Simulation summary

Ca3Be3Te2O12 in Ia-3d by DFT-r2SCAN → modulus of elasticity in shear 99 GPa, Young's modulus 244 GPa
Tl2SnCl2F4 in C2/m by r²SCAN+rVV10 → V/N 20.3 A^3/atom
RuCo3Ag in R3m, at 8 GPa by DFT-r2SCAN → mean density of states in a window of roughly ±0.2 eV centred on E_F 0.798 states/eV per atom, spin polarisation near the Fermi level -33.74 %, largest single-site spin moment (m_max) 1.987 Bohr magnetons
Ba5I2O12 in Pnma by DFT-HSE06 → calculated minimum direct band gap 4.61 eV, calculated energy gap including spin-orbit interaction 4.62 eV, calculated spin-orbit-corrected direct band-gap energy 4.62 eV
La3Ag4Si2 in C2/m by DFT-r2SCAN → bulk elastic modulus 73 GPa
RbCr3O8 in C2/m by r²SCAN+U → highest phonon frequency ω_max 1033 cm⁻¹, centroid of the phonon DOS 404 cm⁻¹, Debye characteristic temperature from the first moment of the phonon spectrum 775 K, largest gap in the phonon spectrum 334 cm⁻¹, ZPE 75.2 meV/atom, constant-volume specific heat capacity at 298 K 0.585 kJ/(kg K)
Al0.25Ga0.75N/In0.0625Ga0.9375N, strained to ZnO (10−10) by HSE06 + spin-orbit coupling (remark: this method failed a lab check: barrier for holes) → ΔE_v (Al0.25Ga0.75N relative to In0.0625Ga0.9375N) -0.170 eV
D022 NbNi3, +2% strain along [001], no Poisson relaxation by PET-OMat-S (machine-learned potential) → lowest zone-center optical phonon frequency (negative if imaginary) 159.4 cm⁻¹
Pb3SnSe4 in R-3m, under biaxial strain of -3% in the (0001) plane by DFT (LDA) → lowest zone-center optical phonon frequency (negative if imaginary) 23.01 cm⁻¹
Pt5Cu in Cmmm by EAM (force field) → lowest zone-center optical phonon frequency (negative if imaginary) 92.70 cm⁻¹
InGaIrO6 in P-31c by DFT-r2SCAN → convex hull distance ΔE_hull 49 meV/atom, cohesive energy 4.63 eV/atom, theoretical density 7.72 g/cc, formation energy per atom including spin-orbit coupling -1.376 eV/atom
Cu2SiSe2S in Cmc21 by DFT-r2SCAN → Raman shift of the strongest line 283 cm⁻¹, area percentage of the strongest Raman peak 29, scattering efficiency of the strongest Raman line 5900 ×10⁻⁹ per cm per sr, summed Raman efficiency ΣS_i (all peaks) 20000 ×10⁻⁹ per cm per sr, orientationally averaged clamped-ion permittivity 9.00